Q: What does r2SCAN give for B13C2 (R-3m)?
A: The elastic constant C11 is 541 GPa, the elastic constant C12 is 116 GPa, the elastic constant C13 is 73.6 GPa, the elastic constant C33 is 470 GPa, the elastic constant C44 is 112 GPa and the elastic constant C14 is 8.3 GPa.

Q: What does r2SCAN give for orthorhombic Li4Pr3Ge4 (lithium praseodymium germanide) (Immm)?
A: The elastic constant C11 is 131 GPa, the elastic constant C12 is 41.5 GPa, the elastic constant C13 is 25.6 GPa, the elastic constant C22 is 97.3 GPa, the elastic constant C23 is 21.0 GPa and the elastic constant C33 is 142 GPa.

Task: estimate the r2SCAN result for monoclinic Cu5Ge2S7 (C2).
Answer: elastic constant C44 50.3 GPa, elastic constant C55 31.5 GPa, elastic constant C66 50.8 GPa, elastic constant C15 -13.5 GPa, elastic constant C25 0.1 GPa and elastic constant C35 12.0 GPa

Q: What does r2SCAN give for Ca2Ir5B4 (Fmmm)?
A: The elastic constant C44 is 100 GPa, the elastic constant C55 is 100 GPa and the elastic constant C66 is 91.9 GPa.

Q: What does r2SCAN give for triclinic Fe-Co compound FeCo3 (P-1)?
A: The elastic constant C45 is 16.8 GPa, the elastic constant C46 is -10.1 GPa and the elastic constant C56 is -9.1 GPa.

Q: What does r2SCAN give for orthorhombic Hf-Ru-Cu compound Hf4Ru3Cu (Pmmm)?
A: The elastic constant C11 is 345 GPa, the elastic constant C12 is 121 GPa, the elastic constant C13 is 117 GPa, the elastic constant C22 is 299 GPa, the elastic constant C23 is 133 GPa and the elastic constant C33 is 304 GPa.

Task: estimate the r2SCAN result for orthorhombic Mn3CoRu2As3 (manganese cobalt ruthenium arsenide) (Amm2).
Answer: elastic constant C44 66.4 GPa, elastic constant C55 74.2 GPa and elastic constant C66 66.8 GPa

Task: estimate the r²SCAN+rVV10 result for monoclinic C7H13NO2S2 (P2_1).
Answer: elastic constant C46 -3.3 GPa

Q: What does r2SCAN give for tetragonal HfTiGe (hafnium titanium germanide) (I4/mmm)?
A: The elastic constant C11 is 185 GPa, the elastic constant C12 is 121 GPa, the elastic constant C13 is 87.9 GPa, the elastic constant C33 is 290 GPa, the elastic constant C44 is 88.9 GPa and the elastic constant C66 is 139 GPa.

Q: What does r2SCAN give for orthorhombic La-Pd-Cu compound LaPd7Cu5 (Imm2)?
A: The elastic constant C11 is 215 GPa, the elastic constant C12 is 114 GPa, the elastic constant C13 is 113 GPa, the elastic constant C22 is 229 GPa, the elastic constant C23 is 111 GPa and the elastic constant C33 is 244 GPa.

Task: estimate the r2SCAN result for monoclinic Zr-Zn-In compound Zr3Zn4In2 (C2/m).
Answer: elastic constant C46 5.3 GPa

Q: What does r2SCAN give for monoclinic Ag-Ga-Al compound Ag2Ga5Al5 (C2/m) (remark: elastically unstable)?
A: The elastic constant C44 is -1.1 GPa, the elastic constant C55 is 24.9 GPa, the elastic constant C66 is -6.8 GPa, the elastic constant C15 is -19.3 GPa, the elastic constant C25 is -4.7 GPa and the elastic constant C35 is 2.1 GPa.